{"compound": "rubidium lithium silver telluride (RbLiAg2Te2)", "space_group": "C2/m", "method": "r2SCAN+rVV10", "mh* (∥ b) [m₀]": 0.21, "hole effective mass at 21° from the c* axis [m₀]": 2.1, "hole effective mass along [10−1] [m₀]": 6.0}
{"compound": "C5H6ClNO5", "space_group": "P-1", "method": "r2SCAN+rVV10", "hole effective mass along a direction 3° from [011] [m₀]": 1.4, "hole effective mass mh* at 9° from the (100) normal [m₀]": 10}
{"compound": "rubidium magnesium phosphide (Rb2Mg5P4)", "space_group": "Cmcm", "method": "r²SCAN", "a-axis hole effective mass [m₀]": 0.62, "effective hole mass along the crystallographic c axis [m₀]": 0.78, "mh* (∥ b) [m₀]": 1.7}
{"compound": "C24H37AuCl4O10", "space_group": "P-1", "method": "r2SCAN+rVV10", "a-axis hole effective mass [m₀]": 8.4}